Computed values

Q: What does MPB, on r²SCAN with the gap of HSE06 give for orthorhombic ZnSiN2 in Pna21?
A: The shortest wavelength at which a waveguide's dispersion is anomalous is 528 nm.